| Crystal | Symmetry | Theory | Result |
|---|---|---|---|
| C9H3Cl2NO2S | No. 15 | r2SCAN+rVV10 | EFG tensor eigenvalue V_zz for N -8.51 ×10²¹ V/m²; asymmetry parameter of the electric field gradient at N 0.10; N quadrupolar coupling magnitude 4.21 MHz; highest ν_NQR(N) 3.25 MHz; EFG tensor eigenvalue V_zz for S 17.4 ×10²¹ V/m²; asymmetry parameter of the electric field gradient at S 0.71 |
| Ba2CaCu2MoO8 | P4/mmm | r2SCAN+U | EFG tensor eigenvalue V_zz for Ba -1.08 ×10²¹ V/m²; asymmetry parameter of the electric field gradient at Ba 0.00; Ba quadrupolar coupling magnitude 6.14 MHz; highest ν_NQR(Ba) 3.07 MHz; EFG tensor eigenvalue V_zz for Ca -1.05 ×10²¹ V/m²; asymmetry parameter of the electric field gradient at Ca 0.00 |
| YDy2K3O6 | No. 12 | DFT-r2SCAN | EFG tensor eigenvalue V_zz for Y 8.32 ×10²¹ V/m²; asymmetry parameter of the electric field gradient at Y 0.00 |
| GaTi6Sb | No. 38 | DFT-r2SCAN | EFG tensor eigenvalue V_zz for Ga 1.44 ×10²¹ V/m²; asymmetry parameter of the electric field gradient at Ga 0.74; Ga quadrupolar coupling magnitude 5.96 MHz; highest ν_NQR(Ga) 3.24 MHz; EFG tensor eigenvalue V_zz for Sb 4.31 ×10²¹ V/m²; asymmetry parameter of the electric field gradient at Sb 0.12 |
| CrPtB | Cmcm | DFT-r2SCAN | EFG tensor eigenvalue V_zz for Cr 0.54 ×10²¹ V/m²; asymmetry parameter of the electric field gradient at Cr 0.27; Cr quadrupolar coupling magnitude 1.97 MHz; highest ν_NQR(Cr) 0.999 MHz; asymmetry parameter of the electric field gradient at B 0.49 |
| MoErSr2O6 | No. 14 | r2SCAN+U | EFG tensor eigenvalue V_zz for Sr -4.82 ×10²¹ V/m²; asymmetry parameter of the electric field gradient at Sr 0.51; Sr quadrupolar coupling magnitude 35.6 MHz; highest ν_NQR(Sr) 5.80 MHz; EFG tensor eigenvalue V_zz for Mo 9.64 ×10²¹ V/m²; asymmetry parameter of the electric field gradient at Mo 0.22 |
| Co3Si | No. 194 | DFT-r2SCAN | EFG tensor eigenvalue V_zz for Co 5.58 ×10²¹ V/m²; asymmetry parameter of the electric field gradient at Co 0.77; Co quadrupolar coupling magnitude 56.7 MHz; highest ν_NQR(Co) 11.4 MHz; EFG tensor eigenvalue V_zz for Si -0.67 ×10²¹ V/m²; asymmetry parameter of the electric field gradient at Si 0.00 |
| Bi2VTi4 | No. 140 | DFT-r2SCAN | EFG tensor eigenvalue V_zz for Ti 1.64 ×10²¹ V/m²; asymmetry parameter of the electric field gradient at Ti 0.31; Ti quadrupolar coupling magnitude 9.81 MHz; highest ν_NQR(Ti) 2.08 MHz; EFG tensor eigenvalue V_zz for V -1.88 ×10²¹ V/m²; asymmetry parameter of the electric field gradient at V 0.00 |
| GdCs3P2S8 | No. 4 | r2SCAN+rVV10 | EFG tensor eigenvalue V_zz for Gd -9.27 ×10²¹ V/m²; asymmetry parameter of the electric field gradient at Gd 0.21; Gd quadrupolar coupling magnitude 285 MHz; highest ν_NQR(Gd) 143 MHz |
| InCdNaCl4 | No. 11 | r2SCAN+rVV10 | EFG tensor eigenvalue V_zz for Na -0.56 ×10²¹ V/m²; asymmetry parameter of the electric field gradient at Na 0.22; Na quadrupolar coupling magnitude 1.40 MHz; highest ν_NQR(Na) 0.707 MHz; EFG tensor eigenvalue V_zz for Cd -4.96 ×10²¹ V/m²; asymmetry parameter of the electric field gradient at Cd 0.59 |
| Hf3In4 | P4/mbm | DFT-r2SCAN | EFG tensor eigenvalue V_zz for In -16.4 ×10²¹ V/m²; asymmetry parameter of the electric field gradient at In 0.22; In quadrupolar coupling magnitude 306 MHz; highest ν_NQR(In) 50.9 MHz |
| MgIrO4 | Pnc2 | DFT-r2SCAN | EFG tensor eigenvalue V_zz for Mg -1.27 ×10²¹ V/m²; asymmetry parameter of the electric field gradient at Mg 0.67; Mg quadrupolar coupling magnitude 6.09 MHz; highest ν_NQR(Mg) 1.70 MHz |